Calculated properties

WC predicts that tetragonal WPt3 (I4/mmm) (5 GPa) has a DOS near EF (about ±0.2 eV) of 0.683 states/eV per atom and a Fermi-surface average of vF of 4.257 10⁵ m/s.
r2SCAN predicts that Mg2Ni2H (Cmce) has a G of 35 GPa and an E of 94 GPa.
PBEsol gives orthorhombic Cs2ZnCl2F3 (Cmmm) a volume of 22.1 Å³/atom.
r2SCAN predicts that rhombohedral Sc4PtAgAu2 (R-3m) has a stiffness matrix element C11 of 172 GPa, a stiffness matrix element C12 of 94.6 GPa, a stiffness matrix element C13 of 78.7 GPa, a stiffness matrix element C33 of 182 GPa, a stiffness matrix element C44 of 31.8 GPa and a stiffness matrix element C14 of -4.9 GPa.
r2SCAN predicts that Sc15MgC8 (P3m1) has a crystal density of 3.06 g/cm³, an energy above the convex hull of competing phases of 54 meV per atom, an atomization energy per atom of 5.64 eV/atom and a DOS at the Fermi level of 0.29 per eV per atom.
r2SCAN predicts that tetragonal SrMg8Ir4 (I4/mmm) has a PDOS(EF) of strontium 4d orbitals per eV per atom of Sr of 0.64 and a PDOS(EF) of iridium 5d orbitals per eV per atom of Ir of 0.90.
PET-OMAD-S (machine-learned potential) gives rhombohedral ordered GeS0.75Te0.25 (R3m) a minimum optical phonon frequency ω_min at the Γ point (imaginary modes negative) of 49.81 cm-1.
r2SCAN gives YIrIn (P-62m) an imaginary part of the interband dielectric function at 0.5 eV of 71, an imaginary part of the interband dielectric function at 0.75 eV of 69, an imaginary part of the interband dielectric function at 1 eV of 33, an imaginary part of the interband dielectric function at 1.25 eV of 28, an imaginary part of the interband dielectric function at 1.5 eV of 25 and an imaginary part of the interband dielectric function at 2 eV of 13.
r2SCAN with spin–orbit coupling predicts that Cu2HgSnS4 (Pmn21) (remark: The undoped crystal's own electrons and holes change the coefficient by 10 μV/K or more up to 10¹⁹ per cm³ at 300 K, up to 10²⁰ at 600 K and up to 10²⁰ at 900 K, and the second set's often at heavier doping and lower temperature too. Those values, of which some even have their sign reversed, hang on the gap, and on giving electrons and holes the same relaxation time. r2SCAN usually makes a gap too narrow. HSE06 gives these bands a gap of 0.74 eV) has a thermoelectric power of the undoped crystal at 300 K of -83 μV/K, a thermoelectric power of the undoped crystal at 600 K of -78 μV/K and a thermoelectric power of the undoped crystal at 900 K of -73 μV/K.
r2SCAN gives the random-alloy phase of Zn0.1Mg0.9WO4 (P2/c) a formation energy from the elements of -2.60 eV/atom.
r2SCAN+rVV10 predicts that orthorhombic V2MoO8 (Cmm2) (remark: has imaginary modes) has a softest phonon mode frequency (negative if unstable) of -144 cm-1, an ω_max of 1088 cm-1 and a highest LO phonon frequency at Γ of 1070 cm-1.
r2SCAN predicts that Mn3SbTe2 (Cm) has a formation energy from the elements of -0.31 eV/atom.
r2SCAN predicts that ZnV2Te2O10 (P-1) has a formation energy from the elements of -1.83 eV/atom.
r2SCAN+rVV10 gives F-43m ZnS(110) on P-43m Cu3TaS4(110) a work per unit area to separate the interface into two free surfaces of 0.803 J/m^2, a minimum distance across the interface d_min of 2.19 Å and an interface dipole potential step ΔV of 0.285 eV.
r2SCAN+U predicts that monoclinic YCrTiO6 (Cc) has a stiffness matrix element C46 of 33.1 GPa.
r2SCAN gives Sc4Sb2O (I4/mmm) a formation energy from the elements of -1.57 eV/atom.